Calculated properties

Compound; Space group; Theory; Result; measured
KTaO5Te; P21/m, monoclinic; r2SCAN meta-GGA; "ρ 5.36 g cm⁻³; signed distance to the hull of all other phases (positive above) 27 meV per atom; cohesion energy 5.37 eV/atom"; -
La2Ir3PtSi4; P-4m2; DFT (PBE); "ρ 10.83 g cm⁻³; signed distance to the hull of all other phases (positive above) 45 meV per atom; cohesion energy 6.44 eV/atom; DOS(E_F) 0.52 per eV per atom"; -
VTiF6; P-31c, trigonal; DFT (PBE); "ρ 3.35 g cm⁻³; signed distance to the hull of all other phases (positive above) 29 meV per atom; cohesion energy 5.33 eV/atom"; -
wurtzite-stannite SnHgAg2S4; -; r2SCAN+rVV10; "ρ 5.67 g cm⁻³; signed distance to the hull of all other phases (positive above) 17 meV per atom; cohesion energy 3.15 eV/atom"; SnHgAg2S4 (orthorhombic): density = 5.774 g/cm³ (calculated from lattice parameters, X-ray)
CaSb2Te4; R-3m; rev-vdW-DF2; "ρ 5.70 g cm⁻³; signed distance to the hull of all other phases (positive above) 36 meV per atom"; -
Ti3Ru2PdSb3; Imm2; r2SCAN meta-GGA; "ρ 7.83 g cm⁻³; signed distance to the hull of all other phases (positive above) -22 meV per atom; cohesion energy 4.93 eV/atom; DOS(E_F) 0.94 per eV per atom"; -
KRh2Sb2; I4/mmm; r2SCAN meta-GGA; "ρ 6.43 g cm⁻³; cohesion energy 3.92 eV/atom; DOS(E_F) 0.34 per eV per atom"; -
AlInAg2Se4; P2221, orthorhombic; r2SCAN+rVV10; "ρ 5.40 g cm⁻³; signed distance to the hull of all other phases (positive above) 3 meV per atom; cohesion energy 3.54 eV/atom"; -
MgHgSiS4; I-4; r2SCAN+rVV10; "ρ 3.83 g cm⁻³; signed distance to the hull of all other phases (positive above) 44 meV per atom; cohesion energy 3.67 eV/atom"; -
Na5IO6; C2/m, monoclinic; r2SCAN meta-GGA; "ρ 3.83 g cm⁻³; signed distance to the hull of all other phases (positive above) -195 meV per atom; cohesion energy 3.44 eV/atom"; -
SnSrBa; Pnma, orthorhombic; r2SCAN meta-GGA; "ρ 4.58 g cm⁻³; signed distance to the hull of all other phases (positive above) -23 meV per atom; cohesion energy 3.16 eV/atom"; -
AlCd3Ba2; Pma2, orthorhombic; r2SCAN+rVV10; "ρ 5.87 g cm⁻³; signed distance to the hull of all other phases (positive above) 24 meV per atom; cohesion energy 2.36 eV/atom; DOS(E_F) 0.72 per eV per atom"; -
Ag3Rb2CsSb2; R3m, rhombohedral; r2SCAN+rVV10; "ρ 5.28 g cm⁻³; cohesion energy 2.58 eV/atom"; -
CuAgI2; P-4m2, tetragonal; r2SCAN meta-GGA; "ρ 5.66 g cm⁻³; signed distance to the hull of all other phases (positive above) 23 meV per atom; cohesion energy 2.56 eV/atom"; -
GaBr3; P63/mmc, hexagonal; r2SCAN+D4; "ρ 3.82 g cm⁻³; signed distance to the hull of all other phases (positive above) 287 meV per atom"; GaBr3 (orthorhombic): density = 3.69 g/cm³ (298 K)
double perovskite CuBiCs2Cl6; -; r2SCAN+rVV10; "ρ 4.42 g cm⁻³; cohesion energy 3.24 eV/atom"; -